Calculated properties

Al2NP (P-4m2) by DFT-LDA => unit-cell volume 58.00 Å³, number of formula units Z 1, volume per atom 14.50 Å³
Pd₇V (Fm3̄m, #225) by PET-OMat-S (machine-learned potential) => unit cell volume 481.5 Å³, number of formula units Z 4
tetragonal H₂Hf by LAK => unit-cell volume 52.79 Å³, number of formula units Z 2
B₂CoMn₂ (P4/mbm, #127) by r2SCAN meta-GGA => volume of the unit cell 90.80 Å³, number of formula units Z 2
CoPTe (P2₁3, #198) by PET-OMat-S (machine-learned potential) => conventional cell volume (Z = 4) 199.8 Å³
NiAg2CuAl4 (P3m1) by r2SCAN meta-GGA => volume of the unit cell 119.7 Å³, number of atoms in the cell 8, volume per atom 14.96 Å³
CaLaP₂Pd₂ (P6₃/mmc, #194) by r2SCAN meta-GGA => volume of the conventional unit cell 245.2 Å³, number of formula units Z 2, volume per atom 20.43 Å³
GaN (Pbca, #61) by r2SCAN meta-GGA => volume of the conventional unit cell 734.7 Å³, number of atoms in the cell 64